formula; space group; theory; remark; E_ads (H2O, metal/metalloid ion site) [eV]; adsorption energy difference (H2O minus NH3) at a metal or metalloid cation site [eV]
Sr2Ti6O13(20-1) slab; C2/m; r2SCAN+U; with the H2O split; -1.60; -0.26